Compound  Space group  Functional  Remark  Magnetic moment [μB/formula unit]
In2MnTl2Cl6  C2/m  r²SCAN+U+rVV10  -  0.00
Ni3O4  Imma  r²SCAN+U  -  0.00
PtCo2SiO4  Fmm2  r2SCAN  another spin order may be lower  6.0
HfZnBa2O5  Imma  r2SCAN  -  0.00
PbNiGd  Pnma  PBE+U  other calculations of this phase find no net moment  7.19
Ba3Ag  Immm  r2SCAN  -  0.54
Mo8TiSc7Ba16O48  Fmm2  r²SCAN+U  -  9.00
MnLaMg2Ba  P4/mmm  AM05  another spin order may be lower  1.62
CoZr6Sb2  P-62m  r2SCAN  -  0.00
MgWO6  C2  r2SCAN  -  0.00
Lu5Ir2  C2/c  r²SCAN+rVV10  -  0.00
NbMnBe  Imma  r2SCAN  -  0.00
GaHgO2  P-1  r2SCAN  -  0.00
Zn7NaGe8As15Se  P1  r2SCAN  -  0.00
CrSnO3  P21/m  r2SCAN  another spin order may be lower  3.0
CuCo4Nb  F-43m  PBEsol  -  2.73
PtW  Pmma  r²SCAN+rVV10  -  0.00
SnNi5O8  Cmmm  r²SCAN+U  -  0.00
PtCo3Fe  P21/m  HISS  doubtful: the cells may be in different spin or electronic states, so their differences needn't come from the stated change  9.22
RhAlBaO4  R-3  r2SCAN  -  0.00
Tm2BC2  I4/mmm  r2SCAN  4f moments left out  0.00
Ti3NbAlCo  Amm2  PBEsol  -  0.32
Ga3Rh4Si  R3  r2SCAN  -  0.00
Pb2Na2O5  Cmcm  r2SCAN  -  0.00
FeLuBa2O6  Fm-3m  PBEsol  not the ground state  3.0
Sn2MoNb  C2/m  r2SCAN  -  0.00
rock-salt scandium monobismuthide  -  r²SCAN+rVV10  -  0.00
Cr3WO8  Cmmm  PBEsol  -  7.88
InPtNd  P-62m  PBEsol  other calculations of this phase find no net moment  3.44
Fe2O3 (iron sesquioxide)  C2/m  r²SCAN+U  -  0.00
YP2O7  Pa-3  r2SCAN  -  1.0
Fe12BaB6  R-3m  PBE  another spin order may be lower  20.61